DFT results

formula & space group & method & result \\
\hline
IrPt$_2$Cu & Cmmm & DFT (r2SCAN) & elastic constant C$_{44}$ 148 GPa; elastic constant C$_{55}$ 87.3 GPa; elastic constant C$_{66}$ 144 GPa \\
Pt$_2$CuZn & Cmmm & DFT (r2SCAN) & elastic constant C$_{44}$ 97.1 GPa; elastic constant C$_{55}$ 60.5 GPa; elastic constant C$_{66}$ 96.4 GPa \\
LaNiTeO6 & C2 & r²SCAN+U and HSE06 & elastic constant C$_{44}$ 58.1 GPa; elastic constant C$_{55}$ 60.9 GPa; elastic constant C$_{66}$ 54.4 GPa; elastic constant C$_{15}$ 20.8 GPa; elastic constant C$_{25}$ -30.9 GPa; elastic constant C$_{35}$ -2.3 GPa \\
AgB4O6F & C2 & DFT (r2SCAN) & elastic constant C$_{44}$ 4.0 GPa; elastic constant C$_{55}$ 4.7 GPa; elastic constant C$_{66}$ 55.9 GPa; elastic constant C$_{15}$ 9.3 GPa; elastic constant C$_{25}$ 8.2 GPa; elastic constant C$_{35}$ 1.3 GPa \\
AGSe (AgGaSe$_2$) & P-4m2 & r²SCAN+rVV10 and r²SCAN & elastic constant C$_{11}$ 95.1 GPa; elastic constant C$_{12}$ 30.8 GPa; elastic constant C$_{13}$ 53.3 GPa; elastic constant C$_{33}$ 90.2 GPa; elastic constant C$_{44}$ 17.9 GPa; elastic constant C$_{66}$ 7.9 GPa \\
Sr$_3$In & P4/mmm & DFT (r2SCAN) & elastic constant C$_{11}$ 34.3 GPa; elastic constant C$_{12}$ 7.8 GPa; elastic constant C$_{13}$ 13.3 GPa; elastic constant C$_{33}$ 24.8 GPa; elastic constant C$_{44}$ 14.7 GPa; elastic constant C$_{66}$ 12.8 GPa \\
Hf2CuP & P21/m & DFT (r2SCAN) & elastic constant C$_{46}$ 15.5 GPa \\
CaZr$_4$N$_5$ & Immm & DFT (r2SCAN) & elastic constant C$_{44}$ 146 GPa; elastic constant C$_{55}$ 187 GPa; elastic constant C$_{66}$ 143 GPa \\
bismuth nickelate (BiNiO$_3$) & R-3 & r²SCAN+U & elastic constant C$_{15}$ 10.1 GPa \\
monoclinic SrLaMgRuO6 & Pc & r²SCAN and HSE06 & elastic constant C$_{44}$ 85.9 GPa; elastic constant C$_{55}$ 85.4 GPa; elastic constant C$_{66}$ 76.4 GPa; elastic constant C$_{15}$ -5.2 GPa; elastic constant C$_{25}$ -1.4 GPa; elastic constant C$_{35}$ 2.0 GPa \\
ZrNbO$_4$ & I4$_1$md & DFT (r2SCAN) & elastic constant C$_{11}$ 431 GPa; elastic constant C$_{12}$ 51.8 GPa; elastic constant C$_{13}$ 163 GPa; elastic constant C$_{33}$ 403 GPa; elastic constant C$_{44}$ 82.6 GPa; elastic constant C$_{66}$ 31.9 GPa \\
ordered Hf$_{0.5}$Ti$_{0.5}$As & P6$_3$mc & DFT (r2SCAN) & elastic constant C$_{11}$ 198 GPa; elastic constant C$_{12}$ 81.4 GPa; elastic constant C$_{13}$ 95.4 GPa; elastic constant C$_{33}$ 219 GPa; elastic constant C$_{44}$ 120 GPa \\
diyttrium carbide (Y$_2$C) & P-3m1 & r²SCAN+rVV10 & elastic constant C$_{11}$ 140 GPa; elastic constant C$_{12}$ 48.3 GPa; elastic constant C$_{13}$ 18.7 GPa; elastic constant C$_{33}$ 120 GPa; elastic constant C$_{44}$ 9.0 GPa; elastic constant C$_{14}$ -3.9 GPa \\
CrSn$_3$(PO$_4$)$_6$ & R3 & DFT (r2SCAN) & elastic constant C$_{15}$ 0.4 GPa \\
MgFePd$_4$Ga$_2$ & P4/mmm & DFT (r2SCAN) & elastic constant C$_{11}$ 226 GPa; elastic constant C$_{12}$ 81.6 GPa; elastic constant C$_{13}$ 146 GPa; elastic constant C$_{33}$ 150 GPa; elastic constant C$_{44}$ 67.5 GPa; elastic constant C$_{66}$ 9.6 GPa \\
Ta$_3$GaC & Cmcm & DFT (r2SCAN) & elastic constant C$_{11}$ 328 GPa; elastic constant C$_{12}$ 224 GPa; elastic constant C$_{13}$ 177 GPa; elastic constant C$_{22}$ 289 GPa; elastic constant C$_{23}$ 144 GPa; elastic constant C$_{33}$ 419 GPa \\
BaY2Se3 & P-3m1 & r²SCAN+rVV10 & elastic constant C$_{11}$ 111 GPa; elastic constant C$_{12}$ 34.3 GPa; elastic constant C$_{13}$ 54.9 GPa; elastic constant C$_{33}$ 104 GPa; elastic constant C$_{44}$ 56.5 GPa; elastic constant C$_{14}$ 25.3 GPa \\
Ta2Te3 & P21/m & r²SCAN+rVV10 & elastic constant C$_{11}$ 39.4 GPa; elastic constant C$_{12}$ 20.7 GPa; elastic constant C$_{13}$ 23.5 GPa; elastic constant C$_{22}$ 132 GPa; elastic constant C$_{23}$ 39.3 GPa; elastic constant C$_{33}$ 102 GPa \\
C17H11LaO11 & P-1 & r²SCAN+rVV10 & elastic constant C$_{24}$ -5.8 GPa; elastic constant C$_{25}$ -3.6 GPa; elastic constant C$_{26}$ 3.9 GPa; elastic constant C$_{34}$ -14.1 GPa; elastic constant C$_{35}$ 1.1 GPa; elastic constant C$_{36}$ -0.8 GPa \\
Ca2TaVO6 & P-1 & r²SCAN+U & elastic constant C$_{24}$ 15.5 GPa; elastic constant C$_{25}$ -10.3 GPa; elastic constant C$_{26}$ 0.7 GPa; elastic constant C$_{34}$ 6.6 GPa; elastic constant C$_{35}$ -3.5 GPa; elastic constant C$_{36}$ -18.1 GPa \\
Y6Mg5Sb & Cmmm & DFT (r2SCAN) & elastic constant C$_{44}$ 46.3 GPa; elastic constant C$_{55}$ 49.0 GPa; elastic constant C$_{66}$ 12.7 GPa \\
In$_2$CrSe$_4$ & Imma & r²SCAN+rVV10 & elastic constant C$_{11}$ 83.0 GPa; elastic constant C$_{12}$ 42.4 GPa; elastic constant C$_{13}$ 52.5 GPa; elastic constant C$_{22}$ 100 GPa; elastic constant C$_{23}$ 61.8 GPa; elastic constant C$_{33}$ 69.1 GPa \\
C$_{20}$H$_{17}$F$_5$N$_2$O$_2$ & P1 & r²SCAN+rVV10 & elastic constant C$_{44}$ 8.3 GPa; elastic constant C$_{55}$ 9.4 GPa; elastic constant C$_{66}$ 3.6 GPa; elastic constant C$_{14}$ 1.2 GPa; elastic constant C$_{15}$ 2.4 GPa; elastic constant C$_{16}$ 0.6 GPa \\
Ag$_2$MgGeO$_4$ & I-4 & DFT (r2SCAN) & elastic constant C$_{16}$ -2.0 GPa \\